Y2Ni4SnGe3 (P-4m2) by r²SCAN -> incompressibility 128 GPa
SrAsH (P21/m), (110) surface, 12.6 Å film by PET-OMat-S (machine-learned potential) -> surface formation energy 0.28 J/m²
tetragonal ReTe2Cl4 (I-4) by r2SCAN+rVV10 -> average QTAIM atomic volume of Re 15.3 Å³, average QTAIM atomic volume of Te 27.6 Å³, average QTAIM atomic volume of Cl 31.3 Å³
monoclinic C8H18N2NiO6 (P21) by r2SCAN+rVV10 -> net magnetization 0.06 μ_B/atom
CaLaRu2Si4 (Pm) by r²SCAN -> avg. Im ε_inter for λ from 800 to 2500 nm 25
tetragonal Hf2IrAg (P4/mmm) by HSE06 -> lowest ω_opt(Γ) (< 0 if imaginary) -61.64 cm-1
Ga2TeSe (P-1), neutral Se-on-Ga antisite (site 4 of 4), 32-atom cell, from the pure elements by rVV10 -> defect formation enthalpy ΔHf 1.70 eV
L10 FePt (P4/mmm), at 6 GPa by r²SCAN -> volumetric strain -2.528 %
scheelite-type YTaO4, missing yttrium atom by HSE06 (remark: further charges may be stable) -> transition level (−1/−3) above Ev 1.26 eV, transition level (−1/−3) below Ec 4.79 eV
C15 Laves phase BaPd2 (Fd-3m), spin-orbit: if heavy by r²SCAN -> phonon-limited resistivity at 300 K along the most conductive direction (r2SCAN, with any spin-orbit correction) 37.28 uOhm cm, maximum-to-minimum directional resistivity ratio from r2SCAN with any spin-orbit coupling correction 1.00, r2SCAN Ziman electron-phonon resistivity at 77 K, SOC-corrected where applicable 8.19 uOhm cm, r2SCAN phonon-limited temperature coefficient of resistivity α at 300 K with any correction for spin-orbit coupling 0.341 % per K, Drude momentum relaxation time of electrons at 300 K in r2SCAN, with any spin-orbit coupling correction included 33.3 fs, intraband plasma energy at the r2SCAN level 1.98 eV
monoclinic Mo2ReSSe5 (Cm), ultrathin sheet, 2-layer stack by optB88-vdW -> work function 4.14 eV
NiZrF6 (R-3) by r2SCAN+U -> E(VB) − E(VB−1) in the spin channel of the valence-band maximum 0.00 eV